DFT results

gray tin (tin) / r2SCAN / volume of the conventional unit cell (8 atoms): 283.1 Å³
Be8Sn7GeAs12P4 [P1] / r2SCANh / volume of the conventional unit cell: 677.8 Å³ / number of atoms in the cell: 32